SrLaCuS3 (Pnma) | r²SCAN | C11 124 GPa | C12 33.4 GPa | C13 50.4 GPa | C22 124 GPa | C23 47.1 GPa | C33 104 GPa
BaSrMgAs2 (Cmc2_1), temp. 600 K | r2SCAN+rVV10 | lattice contribution to the thermal conductivity along a within one grain of size 100 nm 1.1 W/(m K) | b-axis lattice thermal conductivity of a single 100 nm grain 0.56 W/(m K) | lattice thermal conductivity κL of an individual 100 nm crystallite along the c axis 0.89 W/(m K)
Be2Zn2Se3Te (R3m) | r²SCAN | wavenumber of the lowest-lying optical phonon at the Brillouin zone centre (negative if imaginary) 40.67 1/cm
NdPuN2I (P2_1/m) | r²SCAN | main component Vzz of the EFG tensor at I -8.47 ×10²¹ V/m² | EFG asymmetry (I) 0.35 | I quadrupolar coupling magnitude 141 MHz | highest nuclear quadrupole resonance frequency of iodine 41.3 MHz
In6TeO12 (R-3) | r²SCAN | C15 13.4 GPa
BaAg2ZnF8 (P-1) | r²SCAN | slope of Eg versus pressure 5.6 meV/GPa | computed volumetric deformation potential of the energy gap -0.25 eV | computed aV (lowest direct gap) -0.41 eV | logarithmic volume derivative of the magnetic moment 0.00 | bulk modulus (K) 44.6 GPa
t-ZrO2(100) on a SiC(110) (F-43m) substrate | r2SCAN+rVV10 | ideal work of separation (W_sep) 2.33 J m-2 | shortest film–substrate distance 1.71 angstrom | interface dipole Δ -3.17 eV
CaRh2B2 (Fddd) | OFR2 | DOS within ~0.2 eV of EF 0.197 states/eV per atom
NiV2Se5 (Cmcm) | r2SCAN+rVV10 | main component Vzz of the EFG tensor at Ni -2.57 ×10²¹ V/m² | EFG asymmetry (Ni) 0.34 | Ni quadrupolar coupling magnitude 10.1 MHz | highest nuclear quadrupole resonance frequency of nickel 5.14 MHz | main component Vzz of the EFG tensor at V -2.20 ×10²¹ V/m² | EFG asymmetry (V) 0.50
melt-quenched amorphous aluminum silicon oxynitride (Al0.7Si0.3O0.842N0.538) | r2SCAN+rVV10 (remark: a learned potential made the glass) | density d 3.06 g/cm3
aluminum selenide (Al2Se3) (Imm2) | r2SCAN+rVV10 shifted to the HSE06 gap | refractive index along the a axis at 589 nm 2.43 | n (E ∥ b, λ = 589 nm) 2.48 | refractive index for 589 nm light polarised parallel to the c-axis 2.49
Ba3Yb2MoO9 (P-3m1) | r²SCAN | minimum molybdenum–oxygen bond distance d_min 1.93 angstrom | minimum ytterbium–oxygen bond distance d_min 2.12 angstrom | minimum barium–oxygen bond distance d_min 2.90 angstrom
LaMgAgAu (F-43m) | r²SCAN | plasma frequency 5.13 eV | rms Fermi velocity ⟨v_F²⟩^(1/2) 5.08 ×10⁵ m/s | resistivity–mean free path product (ρλ) 10.6 ×10⁻¹⁶ Ω m²
AlAs3O9 (Cc) | r²SCAN | maximum polar LO phonon wavenumber 1040 1/cm
Y5Cu2Au (I4/mcm) | r²SCAN | mean Bader charge on yttrium atoms 1.33 e | mean Bader charge on copper atoms -1.86 e | mean Bader charge on gold atoms -2.96 e
Zr3CuAl3Ge2 (P-62m) | r²SCAN | main component Vzz of the EFG tensor at Zr 1.15 ×10²¹ V/m² | EFG asymmetry (Zr) 0.04 | Zr quadrupolar coupling magnitude 4.89 MHz | highest nuclear quadrupole resonance frequency of zirconium 1.47 MHz | main component Vzz of the EFG tensor at Cu -2.05 ×10²¹ V/m² | EFG asymmetry (Cu) 0.00